First-principles data

formula; space group; system; functional; non-dissociative CO₂ adsorption energy with the RPBE functional [eV]
calcium chromite; Pnma; (100) surface; RPBE; -0.59